Calculated properties

We ran DFT (r2SCAN) on AlGa₃Cu₂ (space group P-4m2) and found that its volume is 16 Å³ per atom.
When Ag5AuSe4 (space group C2/m) is calculated with DFT (r2SCAN), the states at the Fermi level is 0.19 per eV per atom.
When TmNi2B2C (space group I4/mmm) is calculated with DFT (r2SCAN), the states at the Fermi level per eV per atom of its element (Tm 5d) is 0.54, the states at the Fermi level per eV per atom of its element (Ni 3d) is 0.80, the states at the Fermi level per eV per atom of its element (B 2p) is 0.27 and the states at the Fermi level per eV per atom of its element (C 2p) is 0.12.
We ran DFT (r2SCAN) on Ag₂LaNaCl₆ (space group R3) (at 6 GPa) and found that its calculated smallest direct gap is 3.161 eV.
When Pd₄Ca₂As₃ (space group I-4m2) is calculated with DFT-PBEsol, the bulk modulus is 100 GPa.
We ran DFT (r2SCAN) on TmGdRb₂O₄ (space group P-3m1) and found that its hole mass (in the ab plane) is 2.1 m_e.
We ran DFT (r2SCAN) on HgAgMg (space group I4mm) and found that its volume is 19 Å³ per atom.
When MnCo (space group Pm-3m) is calculated with DFT-PBEsol, the density of states within about 0.2 eV of the Fermi level is 0.900 states/eV per atom, the mean Fermi velocity is 3.222 10⁵ m/s, the spin polarisation near the Fermi level is 81.13 % and the largest spin moment on one atom is 2.732 μB.